formula, symmetry, case, functional, result, observed
Au₈AgMn₂, "C2/m, no. 12", -, r²SCAN, distance to the convex hull 20 meV/atom; atomization energy per atom 3.51 eV atom⁻¹; DOS at EF 0.32 per eV per atom; bare electronic specific heat coefficient γ 8.2 mJ/(mol K²); volumetric mass density 15.8 g/cm^3; formation energy per atom including spin-orbit coupling -0.176 eV atom⁻¹, -
AuPb₂ with 1/8 substitution of Au atoms by Co, -, -, r²SCAN, reaction volume change ΔV/V0 (elements → compound) -1.73 %; formation energy -0.0306 eV/atom; ΔE vs. competing phases 0.0414 eV/atom, -
VCrMn₂Te₆, "R3, no. 146", -, r2SCAN+rVV10, distance to the convex hull 40 meV/atom; atomization energy per atom 3.54 eV atom⁻¹; DOS at EF 0.31 per eV per atom; bare electronic specific heat coefficient γ 7.2 mJ/(mol K²); volumetric mass density 6.38 g/cm^3; formation energy per atom including spin-orbit coupling -0.469 eV atom⁻¹, -
Ni₁₂FeHf₃, "P4/mmm, no. 123", -, r²SCAN, distance to the convex hull 36 meV/atom; atomization energy per atom 5.35 eV atom⁻¹; DOS at EF 0.25 per eV per atom; bare electronic specific heat coefficient γ 9.4 mJ/(mol K²); volumetric mass density 11.05 g/cm^3; formation energy per atom including spin-orbit coupling -0.377 eV atom⁻¹, -
Al₅ZnNi₄, "P4/mmm, no. 123", -, r²SCAN, distance to the convex hull 83 meV/atom; atomization energy per atom 4.32 eV atom⁻¹; DOS at EF 0.30 per eV per atom; bare electronic specific heat coefficient γ 7.0 mJ/(mol K²); volumetric mass density 5.85 g/cm^3, -
Cu₂CaO₄, "I4₁/a, no. 88", -, "r2SCAN, quasi-harmonic to first order, at constant pressure, with the electrons' part, if any", Cp(300 K) from r2SCAN 133.0 J/(mol K), -
SmNi9In2, P4/mbm, -, r²SCAN, distance to the convex hull 0.0 meV/atom; DOS at EF 0.77 per eV per atom; bare electronic specific heat coefficient γ 21.6 mJ/(mol K²); volumetric mass density 9.30 g/cm^3; total magnetic moment μ_tot excluding 4f electrons 0.00 μB per formula unit, -
AuSrBaSb, "F4̄3m, no. 216", -, PBEsol, lowest q = 0 optical phonon frequency ν_opt (minus sign if imaginary) 41.47 1/cm; mean linear expansion coefficient α at 300 K 19.92 10⁻⁶/K; Gruneisen gamma at 300 K 1.821; heat capacity Cp at 300 K 101.72 J/(mol K); entropy at 298.15 K 213.08 J/(mol K); double refraction (ne − no) 0.000, -
Bi₂AuAgBa, "P2₁/m, no. 11", -, r2SCAN+rVV10, distance to the convex hull 52 meV/atom; atomization energy per atom 3.36 eV atom⁻¹; DOS at EF 0.37 per eV per atom; bare electronic specific heat coefficient γ 4.35 mJ/(mol K²); volumetric mass density 10.01 g/cm^3; formation energy per atom including spin-orbit coupling -0.476 eV atom⁻¹, -
GaAu₄Mg₂, "C2/m, no. 12", -, r²SCAN, distance to the convex hull 111 meV/atom; atomization energy per atom 3.19 eV atom⁻¹; DOS at EF 0.28 per eV per atom; bare electronic specific heat coefficient γ 4.62 mJ/(mol K²); volumetric mass density 11.5 g/cm^3; formation energy per atom including spin-orbit coupling -0.348 eV atom⁻¹, -
Bi₃Sb₂, "Cm, no. 8", -, r2SCAN+rVV10, atomization energy per atom 2.65 eV atom⁻¹; DOS at EF 0.03 per eV per atom; bare electronic specific heat coefficient γ 0.35 mJ/(mol K²); volumetric mass density 8.58 g/cm^3; formation energy per atom including spin-orbit coupling 0.019 eV atom⁻¹, -
Mo2C, Pnnm, on the lattice of Nb2C, PBEsol+DMFT, Sommerfeld constant 4.947 mJ/(mol K²), "unstrained Mo2C (α-Mo2C, orthorhombic, carbon ordered, Pbcn): Sommerfeld coefficient 6.81 mJ/(mol K²)"